First-principles data

At the DFT-LDA level, trigonal CSe₂ [P3̄m1, No. 164] shows a cell volume V of 46.92 Å³ and a number of atoms in the cell of 3. At the r2SCAN meta-GGA level, rhombohedral KOCN [R3m, No. 160] shows a cell volume V (hexagonal axes) of 237.8 Å³ and a number of atoms in the cell of 12. At the B3LYP level, monoclinic Ga₂AlB₂As₅ [Cm, No. 8] shows a cell volume V (Z = 2) of 391.3 Å³. At the r2SCAN meta-GGA level, trigonal Cd₆Te₅Se [P31m, No. 157] shows a cell volume V of 409.6 Å³ and a number of atoms in the cell of 12. At the r2SCAN meta-GGA level, CaSm4Ni2B6 [R-3m] shows a cell volume V (hexagonal axes) of 628.7 Å³ and a number of formula units Z of 3. According to DFT (PBEsol), hexagonal V₂MoCrN₄ [P6̄m2, No. 187] has a cell volume V of 69.18 Å³ and a number of atoms in the cell of 8. According to DFT (PBEsol), orthorhombic V₉TiRe₂ [Cmmm, No. 65] has a cell volume V (Z = 2) of 320.3 Å³. According to r2SCAN meta-GGA, monoclinic Ti₁₀Nb₄Ga [C2/m, No. 12] has a cell volume V (Z = 2) of 523.2 Å³. At the BEEF-vdW level, orthorhombic GaAl₃Sb₃As [Pmm2, No. 25] shows a cell volume V of 230.6 Å³, a number of formula units Z of 1 and a volume per atom of 28.82 Å³. At the r2SCAN meta-GGA level, hexagonal BaHfSi₃O₉ [P6̄c2, No. 188] shows a cell volume V of 398.2 Å³ and a number of formula units Z of 2. According to r2SCAN meta-GGA, rhombohedral TiMo₆ [R3̄m, No. 166] has a cell volume V (hexagonal axes) of 327.8 Å³ and a number of atoms in the cell of 21. According to PET-OMat-S (machine-learned potential), La4Au3Cu [Pmm2] has a cell volume V (Z = 1) of 218.6 Å³ and a volume per atom of 27.33 Å³. At the PBE+D3(BJ) level, tetragonal Na₂CaH₂Cl₂ [P4/mmm, No. 123] shows a cell volume V (7 atoms) of 157.7 Å³. According to DFT (PBEsol), cubic Ba₂PtNiS₆ [Fm3̄m, No. 225] has a cell volume V of 819.4 Å³ and a number of formula units Z of 4. According to HSE06 hybrid DFT, tetragonal MgBeHg₂S₄ [I4̄2m, No. 121] has a cell volume V of 346.7 Å³ and a number of atoms in the cell of 16. At the CHGNet 0.3.0 (machine-learned potential) level, hexagonal Ta₃SnS₆ [P6₃/mcm, No. 193] shows a cell volume V (20 atoms) of 426.8 Å³ and a volume per atom of 21.34 Å³. According to WC, L12 Pt₃Ti has a cell volume V of 59.64 Å³, a number of formula units Z of 1 and a volume per atom of 14.91 Å³. According to r2SCAN meta-GGA, cubic TaHfW₂ [Fm3̄m, No. 225] has a cell volume V (Z = 4) of 279.8 Å³. At the DFT-LDA level, La3AlS [Pm-3m] shows a cell volume V of 155.1 Å³ and a number of atoms in the cell of 5. At the DFT-LDA level, hexagonal BN shows a cell volume V of 34.63 Å³ and a number of atoms in the cell of 4. At the r²SCAN+SOC level, orthorhombic Pd₂AgAuZn [Cmcm, No. 63] shows a cell volume V of 308.7 Å³ and a number of atoms in the cell of 20. According to vdW-DF2, Hf5ZrSn2Ge [Amm2] has a cell volume V (18 atoms) of 409.3 Å³ and a volume per atom of 22.74 Å³. At the r2SCAN meta-GGA level, RbNbS3 [Cmc21] shows a cell volume V (20 atoms) of 538.2 Å³. According to DFT (PBEsol), tetragonal TiIn₂ [I4/mmm, No. 139] has a cell volume V (Z = 2) of 123.6 Å³ and a volume per atom of 20.60 Å³. According to r2SCAN meta-GGA, tetragonal Ba₂Sc₂O₅ [P4/mbm, No. 127] has a cell volume V (Z = 4) of 564.8 Å³. At the r2SCAN meta-GGA level, rhombohedral BaSrNF [R3m, No. 160] shows a cell volume V (hexagonal axes) of 248.2 Å³ and a number of atoms in the cell of 12. According to r2SCAN meta-GGA, tetragonal Ti₄RhZn [P4/mmm, No. 123] has a cell volume V of 93.90 Å³ and a number of formula units Z of 1. According to r²SCAN+D3(BJ), C3BrN [P21/m] has a cell volume V (10 atoms) of 184.5 Å³. According to r2SCAN meta-GGA, CsHgSbTe3 [Pbca] has a cell volume V (Z = 8) of 1897 Å³. According to r²SCAN+D3(BJ), tetragonal Ti₄SnGeAs₂Te₄ [I4̄2m, No. 121] has a cell volume V of 482.1 Å³ and a number of formula units Z of 2. According to r2SCAN meta-GGA, Ca2BN2Cl [Pnma] has a cell volume V (Z = 4) of 406.8 Å³ and a volume per atom of 16.95 Å³. At the MACE-MPA-0+D3(BJ) (machine-learned potential) level, tetragonal MgZnCdHgTe₄ [I4̄, No. 82] shows a cell volume V of 527.8 Å³ and a number of formula units Z of 2.